Simulation summary

interface between Pt (111) and LiNbO3 (11−20) (lithium niobate type); r²SCAN+rVV10 with HSE06 band edges; electron barrier height 1.58 eV